Simulation summary

Q: What does rev-vdW-DF2 give for the (10-11) facet of InTe2 in P-3m1, No. 164?
A: The E_surf is 0.36 J m⁻².

Q: What does r²SCAN give for Co4NiPtGa6 in I4/mmm, No. 139 (10 GPa)?
A: The cell volume per atom is 11.6 Å³ per atom.

Task: estimate the r²SCAN result for Ca7Ge3N2 in I4/mmm, No. 139.
Answer: shear modulus 23 GPa and tensile modulus 60 GPa

Task: estimate the HSE06 result for rubidium metaarsenite in Pbcm, No. 57.
Answer: computed band gap Eg 5.18 eV

Task: estimate the r²SCAN result for amorphous Ni–Zr (50 at.% Ni and 50 at.% Zr) (remark: a learned potential made the glass; this method failed its lab check).
Answer: total thermal conductivity (T = 100 K) 1.96 W m⁻¹ K⁻¹, total thermal conductivity (T = 150 K) 2.76 W m⁻¹ K⁻¹, total thermal conductivity (T = 200 K) 3.51 W m⁻¹ K⁻¹, total thermal conductivity (T = 250 K) 4.26 W m⁻¹ K⁻¹, total thermal conductivity (T = 400 K) 6.47 W m⁻¹ K⁻¹ and total thermal conductivity (T = 500 K) 7.95 W m⁻¹ K⁻¹

Q: What does HSE06 with spin–orbit coupling give for p-type conduction in ordered Ba0.5Sr0.5TiO3 in P4/mmm, No. 123?
A: The maximum power factor per unit relaxation time (PF/τ) at 300 K is 33 ×10¹⁰ W/(m K² s), the maximum power factor per unit relaxation time (PF/τ) at 600 K is 68 ×10¹⁰ W/(m K² s) and the maximum power factor per unit relaxation time (PF/τ) at 900 K is 92 ×10¹⁰ W/(m K² s).

Q: What does HSE06 give for AgGe2BO6 in C2/c, No. 15?
A: The computed min. direct gap is 3.60 eV and the computed band gap in the presence of spin-orbit coupling is 3.53 eV.

Task: estimate the HSE06 result for MgInMoF6 in P-31c, No. 163.
Answer: computed min. direct gap 4.13 eV

Task: estimate the r²SCAN result for Rh4Pt in Immm, No. 71.
Answer: C44 179 GPa, C55 114 GPa and C66 178 GPa

Q: What does HSE06 give for the random-alloy phase of Zn0.375Mg0.625GeAs2 in I-42d, No. 122?
A: The computed band gap in the presence of spin-orbit coupling is 1.22 eV and the computed band gap bowing parameter is 0.23 eV.

Q: What does r2SCAN+rVV10 give for Cs2Ni3Te4 in Fmmm, No. 69?
A: The energy above the ground-state hull is 26 meV per atom, the E_coh is 3.48 eV/atom, the mass per unit volume is 5.75 g cm⁻³ and the formation energy with SOC is -0.551 eV/atom.

Task: estimate the r²SCAN result for Cu3Mn4S8 in Cm.
Answer: computed band gap Eg 0.00 eV

Q: What does r²SCAN give for YAg7Zn5 in Imm2, No. 44?
A: The reflectance at 450 nm is 64 %, the reflectance at 550 nm is 75 %, the reflectance at 633 nm is 78 % and the reflectance at 650 nm is 78 %.

Task: estimate the r2SCAN+rVV10 result for Ba2AgAl in R3m, No. 160.
Answer: imaginary part of the dielectric constant due to interband transitions at 3 eV 3.2 and imaginary part of the dielectric constant due to interband transitions at 5 eV 3.2

Q: What does r²SCAN give for Zr2TiN4 in Pnma, No. 62?
A: The net spin moment is 0.00 Bohr magnetons per atom.

Task: estimate the r2SCAN+U result for NiMnF6 in R-3, No. 148.
Answer: Vzz(Ni) -0.31 ×10²¹ V/m², η of the EFG at Ni 0.00, magnitude of e²qQ/h at the Ni site 1.23 MHz, Ni NQR frequency ν_NQR (highest line) 0.613 MHz, Vzz(Mn) -0.36 ×10²¹ V/m² and η of the EFG at Mn 0.00